Al$_5$Ga$_2$P$_7$ in R3m, #160
functional: PET-OMat-S+D3(BJ) (machine-learned potential)
formation energy: -0.53 eV atom⁻¹

Ag$_2$Pd$_5$Pt in P2/m, #10
functional: PBEsol
mean atomic volume: 15.0 Å^3/atom